DFT results

AuSiAs (C2), electrons by r2SCAN+SOC (remark: The undoped crystal's own electrons and holes change the coefficient by 10 μV/K or more up to 10¹⁸ per cm³ at 600 K and up to 10¹⁹ at 900 K, and the second set's often at heavier doping and lower temperature too. Those values hang on the gap, and on giving electrons and holes the same relaxation time. r2SCAN usually makes a gap too narrow. HSE06 gives these bands a gap of 0.78 eV) → highest power factor normalised by the relaxation time at 300 K 21 ×10¹⁰ W/(m K² s), highest power factor normalised by the relaxation time at 600 K 54 ×10¹⁰ W/(m K² s), highest power factor normalised by the relaxation time at 900 K 89 ×10¹⁰ W/(m K² s)
Ta₄GaAlB₂ (P6̄m2) by r2SCAN meta-GGA → absorption cross section per unit volume of a small sphere in water from 400 to 700 nm 12 μm²/μm³, absorption cross section per unit volume of a small sphere in water from 700 to 1350 nm 5.6 μm²/μm³
AgInSiSe₄ (I4̄) by r2SCAN+rVV10 and r2SCAN (remark: signs depend on the cell's orientation) → piezo constant e14 0.23 C/m², piezo constant e15 -0.03 C/m², piezo constant e31 -0.06 C/m², piezo constant e36 0.10 C/m²
BaCaCrF₇ (P2/c) by r2SCAN+U → energy above hull (E_hull) 2 meV atom⁻¹, calculated density 4.31 g/cm³
Sr₁₀Mg₅W₃Mo₂O₃₀ (I4/m) by r2SCAN shifted to the HSE06 gap → E_onset (direct absorption, α = 1/μm) 3.94 eV, calculated optical absorption onset relative to Eg 0.29 eV, E_onset (direct absorption, α = 10/μm) 4.31 eV, α at 589 nm (direct transitions only) 0.00 per μm, photovoltaic efficiency limit of a 0.5 μm film from direct optical transitions 0.1 %
C₁₀H₈N₂O₂S₂Sn (P1̄) by r2SCAN+rVV10 → 5p-projected electron count per Sn site in the occupied bands 1.4, centre of gravity of the occupied Sn 5p states with respect to the top of the valence band -2.48 eV, 2p-projected electron count per C site in the occupied bands 2.6, centre of gravity of the occupied C 2p states with respect to the top of the valence band -5.34 eV, 2p-projected electron count per O site in the occupied bands 4.5, centre of gravity of the occupied O 2p states with respect to the top of the valence band -3.62 eV
Sr₃Au₉In₂ (Immm) by r2SCAN meta-GGA → interband imaginary permittivity ε″ at 0.5 eV 79, interband imaginary permittivity ε″ at 0.75 eV 53, interband imaginary permittivity ε″ at 1 eV 39, interband imaginary permittivity ε″ at 1.25 eV 36, interband imaginary permittivity ε″ at 1.5 eV 25, interband imaginary permittivity ε″ at 2 eV 14
AlInP₂ (Cm) by PET-OMAD-S (machine-learned potential) → G_VRH 34.15 GPa, modulus of elasticity (Hill average) 88.74 GPa, Γ-point frequency of the computational cell's topmost phonon branch 415.7 1/cm, mixing enthalpy with respect to P63mc InP and P63mc AlP 14.62 meV atom⁻¹, Poisson's ratio νH in the Hill approximation 0.299, Vickers hardness (empirical model) 5.157 GPa
lithium strontium orthosilicate (P3₁21), at 300 K by r2SCAN meta-GGA → upper cut-off frequency enclosing 50% of the integrated spectral thermal conductivity κ(ω) for 100 nm grains 79 1/cm, upper cut-off frequency enclosing 90% of the integrated spectral thermal conductivity κ(ω) for 100 nm grains 228 1/cm
quadruple perovskite SrCu₃Sn₄O₁₂ by r2SCAN+U → calculated density 6.88 g/cm³, energy above the convex hull of competing phases 10 meV atom⁻¹
HfNb₂Ge (Cmcm) by r2SCAN meta-GGA → reflectivity at 450 nm 50 %, reflectivity at 550 nm 56 %, reflectivity at 633 nm 59 %, reflectivity at 650 nm 59 %
Sc₆Sb₄SeS (C2) by PET-MAD-S 1.6 (machine-learned potential) → atomic volume 23.4 Å³/atom
KFeUS₃ (Cmcm) by r2SCAN meta-GGA → degree of transport spin polarisation -100 %
MnSc₂HfS₆ (R3) by r2SCAN meta-GGA → maximum integrated spin magnetization within an atomic sphere 4.30 μ_B
HoMg(100) [Pm3̄m]/PbZrO₃(001) [Pbam] stack by r2SCAN+rVV10 (remark: this method failed a lab check: work of separation) → work of separation per unit area 2.17 J/m²
vertical MoSSe/Mo₀.₂₅W₀.₇₅Te₂ heterostructure of monolayers by r2SCAN+rVV10 → interlayer binding energy 17.5 meV Å⁻², van der Waals gap 3.73 Å, interface dipole barrier 0.0570 eV
Ca₃In₂As₄ (Pnnm), antisite indium on the arsenic sublattice, site 4g at 0.23 0.83 0 by r2SCAN+rVV10 with HSE06 band edges → 300 K emission peak width (FWHM) for capture of a VBM hole by the -1 charge state 0.22 eV
BaRu₃Cu₂ (P6/mmm) by DFT (PBEsol) → electronic density of states near the Fermi level (within about 0.2 eV) 1.164 states/eV per atom, G_VRH 42.45 GPa, modulus of elasticity (Hill average) 116.5 GPa, single-crystal elastic constant C11 201.6 GPa, single-crystal elastic constant C12 158.5 GPa, single-crystal elastic constant C13 101.5 GPa
L10 MnGa (101) surface, top layer MnGa, then MnGa by r2SCAN meta-GGA → shift of the outer Ga atoms toward the vacuum, relative to the slab midplane 0.19 Å, shift of the outer Mn atoms toward the vacuum, relative to the slab midplane 0.04 Å
Nb₃SiTe₆ (Pnma) by r2SCAN+D4 → modulus of elasticity in shear 24 GPa, E 59 GPa
CdInGaGeN4 (I-4), -3% uniaxial strain along [100] by r2SCAN meta-GGA → directionally averaged hole effective mass (harmonic mean) 0.310 mₑ, energy difference ΔE with respect to the unstrained lattice 4.947 meV atom⁻¹, uniaxial stress (tension positive) -3.731 GPa
zincblende gallium phosphide, defect pair of a zinc dopant on a gallium site and a zinc dopant on a gallium site by r2SCAN meta-GGA → binding energy of the complex (Zn_Ga (q = -1) + Zn_Ga (q = -1) → (Zn_Ga-Zn_Ga) (q = -2), isolated defects minus complex) -0.35 eV
BaIrGe2 (Cmcm) by r2SCAN meta-GGA → CIELAB lightness L* 74, a* coordinate in CIELAB color space 0.00, b* value 11, CIELAB chroma 11
V₂C(110)–Ag(001) interface by r2SCAN+rVV10 → interface separation energy 2.60 J/m², interfacial work of adhesion (bounded above by 2γ of the metal) 2.59 J/m², contact angle θ 0 degrees, interlayer distance at the interface 1.80 Å